Simulation summary

KHf2N3 [I4/mmm]
functional: DFT (r2SCAN)
dS/dΩ of the strongest Raman line with ω > 50 cm⁻¹: 612.4 10⁻⁹ per cm and steradian
total Raman efficiency S_tot for shifts above 50 cm⁻¹ without LO lines: 1501.2 10⁻⁹ per cm and steradian
strongest-peak-to-total Raman area ratio A_peak/A_total: 41 %
maximum phonon frequency ω_max at the Gamma point (no NAC): 816 cm^-1